Computed values

In3AsS3 [#8], evaluated at temperature T = 300 K by r2SCAN+rVV10 → median vg (heat carriers, lowest-κ direction) 1.1 km/s, median phonon lifetime (heat-carrying modes, minimum-κ direction) 24 ps
ZrCuSiAs-type LaZnAsO, evaluated at temperature T = 300 K by r2SCAN → median vg (heat carriers, lowest-κ direction) 1.8 km/s, median phonon lifetime (heat-carrying modes, minimum-κ direction) 42 ps
Sr3Co(CN)3 [#176], evaluated at temperature T = 300 K by r2SCAN → v_median of heat-carrying phonons 2.4 km/s, thermal-conductivity-weighted median phonon lifetime 8.2 ps